Computed values

| compound | symmetry | method | remark | result |
|---|---|---|---|---|
| YbMnF₅ | C2/c | HSE06 hybrid DFT | - | sizes of the largest moments within atomic spheres (Mn) 4.17 μB; sizes of the largest moments within atomic spheres (Yb) 0.97 μB |
| CsNiVBr₆ | C2 | HSE06 hybrid DFT | - | sizes of the largest moments within atomic spheres (V) 1.84 μB; sizes of the largest moments within atomic spheres (Ni) 1.64 μB |
| Y₃Mg₂TiS₈ | R3̄m | HSE06 hybrid DFT | - | sizes of the largest moments within atomic spheres (Ti) 0.83 μB |
| Ag₅Co₃F₁₂ | P6̄2m | HSE06 hybrid DFT | - | sizes of the largest moments within atomic spheres (Co) 2.85 μB |
| BaAgZnF6 | C2 | HSE06 hybrid DFT | - | sizes of the largest moments within atomic spheres (Ag) 0.63 μB |
| CrP₄O₁₂ | C2/c | HSE06 hybrid DFT | - | sizes of the largest moments within atomic spheres (Cr) 1.92 μB |
| Ca₃OsN₃ | Cmcm | HSE06 hybrid DFT | - | sizes of the largest moments within atomic spheres (Os) 0.32 μB; sizes of the largest moments within atomic spheres (N) 0.13 μB |
| Bi₁₂CoO₂₀ | I23 | HSE06 hybrid DFT | - | sizes of the largest moments within atomic spheres (Co) 3.07 μB; sizes of the largest moments within atomic spheres (O) 0.36 μB |
| InAl₂Cl₈ | C2/m | HSE06 hybrid DFT | - | sizes of the largest moments within atomic spheres (In) 0.35 μB |
| ZnFeVO₄ | C2/m | HSE06 hybrid DFT | - | sizes of the largest moments within atomic spheres (Fe) 4.03 μB; sizes of the largest moments within atomic spheres (V) 1.52 μB; sizes of the largest moments within atomic spheres (O) 0.20 μB |
| Dy₂Cu(SO₄)₂(TeO₃)₂ | P1̄ | HSE06 hybrid DFT | 4f moments left out | sizes of the largest moments within atomic spheres (Cu) 0.76 μB |
| FeV₆Sb₃O₂₄ | R3 | HSE06 hybrid DFT | - | sizes of the largest moments within atomic spheres (Fe) 4.06 μB |